Compound  Space group  System  Theory  Result
SrCaCrF7 (strontium calcium chromium fluoride)  Pnma  -  r2SCAN+U  mean phonon frequency (Sr) 141 cm-1; mean phonon frequency (Ca) 227 cm-1; mean phonon frequency (Cr) 348 cm-1; mean phonon frequency (F) 286 cm-1
AgPbBr4 (silver lead bromide)  P21/c  -  r2SCAN+rVV10  nearest neighbours (Ag–Br) 2.64 Å; nearest neighbours (Pb–Br) 2.95 Å
RbBS3  P21/c  600 K  r²SCAN  median speed (heat carriers along the worst direction) 1.3 km/s; median lifetime (heat carriers along the worst direction) 3.2 ps
CoPtSi2 (cobalt platinum silicide)  Pmc21  -  AM05  formation energy -0.75 eV/atom